C14 VBe2
functional: DFT-r2SCAN
volume of the unit cell (12 atoms): 116.2 Å³
volume per atom: 9.680 Å³

BaSrPd2Al4 (Amm2, #38)
functional: PET-OMAD-S (machine-learned potential)
volume of the unit cell: 365.1 Å³
number of formula units Z: 2

Li17Mn7SeO25 (Cm, #8)
functional: r2SCAN+U
volume of the unit cell: 827.0 Å³
number of atoms in the cell: 100

Ta4TiCrFe2 (P4/mmm, #123)
functional: DFT-PBEsol
volume of the unit cell: 117.1 Å³
number of atoms in the cell: 8
volume per atom: 14.64 Å³

modified-fluorite RuO2
functional: DFT (LDA)
volume of the unit cell (12 atoms): 109.4 Å³
volume per atom: 9.118 Å³

SrGa2 (I4_1/amd, #141)
functional: DFT-PBEsol
volume of the unit cell (Z = 4): 293.1 Å³

TiVRhGa (F-43m)
functional: DFT-HSE06
volume of the unit cell: 229.5 Å³
number of atoms in the cell: 16

La3Ru4Ga4 (I-43m)
functional: DFT-r2SCAN
volume of the unit cell (Z = 2): 456.3 Å³
volume per atom: 20.74 Å³

LiAuF4 (C2/m, #12)
functional: DFT-PBEsol
volume of the unit cell: 157.8 Å³
number of formula units Z: 2
volume per atom: 13.15 Å³

Ca3PBrCl2 (P4/mmm, #123)
functional: r2SCANh
volume of the unit cell: 190.2 Å³
number of formula units Z: 1
volume per atom: 27.17 Å³

Fe5Si3 (P6_3/mcm, #193)
functional: DFT-PBE
volume of the unit cell (16 atoms): 182.1 Å³

Gd2Au2GaP (P-6m2)
functional: DFT-r2SCAN
volume of the unit cell (Z = 1): 127.5 Å³

Bi3AsO6 (P-1)
functional: HSE06+D3
volume of the unit cell: 335.2 Å³
number of formula units Z: 2

RuOsTe4 (P2/m, #10)
functional: DFT-PBEsol
volume of the unit cell: 135.9 Å³
number of formula units Z: 1

ThMgCo4 (P63mc)
functional: DFT-r2SCAN
volume of the unit cell (12 atoms): 183.0 Å³
volume per atom: 15.25 Å³

HfAl2F8 (C2/m, #12)
functional: DFT-PBEsol
volume of the unit cell (Z = 2): 299.8 Å³

K2NiF4-type Ba2SnO4
functional: DFT-r2SCAN
volume of the unit cell: 230.3 Å³
number of formula units Z: 2

Na2MnSiO4 (Pc, #7)
functional: r2SCAN+U
volume of the unit cell (Z = 2): 209.3 Å³

RuRhTe4 (P2_1/c, #14)
functional: DFT-r2SCAN
volume of the unit cell: 270.6 Å³
number of formula units Z: 2

Zn2CoF6 (Pbcn, #60)
functional: r2SCAN+U+rVV10
volume of the unit cell: 406.1 Å³
number of atoms in the cell: 36

Zr3TiBi2As2 (P3m1, #156)
functional: DFT (LDA)
volume of the unit cell: 169.9 Å³
number of formula units Z: 1
volume per atom: 21.23 Å³

VO3 (P6_322, #182)
functional: LDA+U
remark: doubtful
volume of the unit cell: 89.15 Å³
number of atoms in the cell: 8

MgSn2O3 (P4mm, #99)
functional: DFT (LDA)
volume of the unit cell (12 atoms): 203.2 Å³

TaNbC (P-1)
functional: DFT-HSE06
volume of the unit cell: 82.90 Å³
number of atoms in the cell: 6

MgZnO2 (P3m1, #156)
functional: DFT-PBE
volume of the unit cell: 49.11 Å³
number of formula units Z: 1

La4Au3Pb (Pmm2)
functional: DFT-r2SCAN
volume of the unit cell: 235.1 Å³
number of formula units Z: 1

YScAlN3 (C2/m, #12)
functional: DFT-PBEsol
volume of the unit cell: 271.9 Å³
number of formula units Z: 4
volume per atom: 11.33 Å³

MnCl2 (I-42d, #122)
functional: r2SCAN+U
volume of the unit cell: 338.8 Å³
number of atoms in the cell: 12
volume per atom: 28.23 Å³

Li53N18H (P3m1, #156)
functional: DFT-HSE06
volume of the unit cell (72 atoms): 601.2 Å³

Pd8InGa2 (Immm, #71)
functional: DFT-r2SCAN
volume of the unit cell (22 atoms): 341.7 Å³

MgZn2O3 (Imm2, #44)
functional: mBEEF
volume of the unit cell (Z = 2): 144.6 Å³
volume per atom: 12.05 Å³

Pb2CdSnS4 (R-3m, #166)
functional: DFT-PBEsol
volume of the unit cell (hexagonal axes, 24 atoms): 566.3 Å³